Simulation summary

Within r2SCAN meta-GGA, CoNi2 in No. 62 is found to have an elastic constant C44 of 160 GPa, an elastic constant C55 of 72.1 GPa and an elastic constant C66 of 161 GPa.
Within r2SCAN meta-GGA, TbCoSi in No. 129 is found to have an elastic constant C11 of 192 GPa, an elastic constant C12 of 30.1 GPa, an elastic constant C13 of 70.5 GPa, an elastic constant C33 of 125 GPa, an elastic constant C44 of 49.8 GPa and an elastic constant C66 of 99.1 GPa.